First-principles data

KGaGeO4 in P31c by DFT (r2SCAN) -> ΔE_hull 0.0 meV atom⁻¹, E_coh 4.71 eV atom⁻¹, ρ 3.69 g/cm3